Calculated properties

Pb2CaS3 in P-3m1 by r2SCAN meta-GGA → crystal density 5.952 g/cm³, mean NN distance 2.923 Å, a-axis length 4.154 Å, lattice parameter c 10.28 Å, average distance from the Ca site to its 6 nearest neighbors 2.873 Å
Sc4HfSiO4(AsO4)4 in I4_1/a by r2SCAN meta-GGA → bulk modulus 173 GPa
CdIn2GeSbAs3 in Cm, under uniaxial strain of +1.5% in the [010] direction, other dimensions fixed by SevenNet-l3i5 (machine-learned potential) → lowest q = 0 optical phonon frequency ν_opt (minus sign if imaginary) 47.73 cm⁻¹
Li3Sr2TaN4 in Pnnm, T/K = 300 by r2SCAN meta-GGA → frequency at which the normalised accumulated lattice thermal conductivity for 100 nm crystallites reaches 50% 54 cm⁻¹, frequency at which the normalised accumulated lattice thermal conductivity for 100 nm crystallites reaches 90% 163 cm⁻¹
SrCaNF in R3m by r2SCAN meta-GGA (remark: signs depend on the cell's orientation) → e15 component of the piezoelectric stress tensor -0.54 C m⁻², e22 component of the piezoelectric stress tensor 0.35 C m⁻², e31 component of the piezoelectric stress tensor -0.43 C m⁻², e33 component of the piezoelectric stress tensor -0.06 C m⁻²
tetragonal bismuth oxyselenide (103) grown on pyrite-type platinum diarsenide (110) by r²SCAN+rVV10 → work of separation W_sep 0.822 J/m^2, shortest nearest-neighbor distance across the interface 1.76 Å, interface dipole -0.505 eV
Li3Nb4Ru3RhSn4 in P-43m, temperature: 300, mass of: Sn, mass: 72.6 by Boltzmann equation in PET-MAD, on a structure that the potential relaxed and DFT didn't, with Sn's mass set to 72.6 → proportion of lattice thermal conductivity due to intermode tunnelling at 300 K (Boltzmann transport, ML interatomic potential, modified mass for one element) 4.08 %, Γ_4ph/Γ_total of heat-carrying modes (300 K, MLIP-based BTE, modified mass for one element) 3.8 %, mean free path Λ50 at which the normalized cumulative κ_lat reaches 0.5 (BTE with an ML potential, one element's mass modified, T = 300 K) 40.2 nm, κL along a at 300 K (MLIP + BTE, one element's mass changed) 6.37 W/(m·K), κL along b at 300 K (BTE, MLIP, one element's mass modified) 6.37 W/(m·K), c-axis κL at 300 K (MLIP, phonon BTE, one element's mass modified) 6.37 W/(m·K)
Ruddlesden–Popper NaPrTiO4 by r2SCAN meta-GGA (remark: 4f levels left out) → E above hull 0.0 meV/atom, crystal density 5.02 g/cm³
YBi2O4Cl in P4/mmm by r2SCAN meta-GGA → centre of the most intense infrared absorption band 285 cm⁻¹, maximum IR mode intensity 4228 km/mol, total IR intensity 6975 km/mol, highest longitudinal-optic (LO) polar mode frequency 554 cm⁻¹
LaScAu4In2 in R-3m by r2SCAN meta-GGA → La 5d PDOS at EF (states/eV/La atom) 0.89, La 4f PDOS at EF (states/eV/La atom) 0.092, Sc 3d PDOS at EF (states/eV/Sc atom) 0.84, Au 5d PDOS at EF (states/eV/Au atom) 0.094, In 5s PDOS at EF (states/eV/In atom) 0.034, In 5p PDOS at EF (states/eV/In atom) 0.55
Mo4N3 in Imm2 by r²SCAN+DMFT at 600 K → magnetic-ion character at the poorer band edge in DMFT, set to 0 if gapless or if a wide band determines the gap 0.00 %
Zr3Au2In in P4/mmm, +1% [001] uniaxial strain by PET-MAD-S 1.6 (machine-learned potential) → volume 20.4 Å3/atom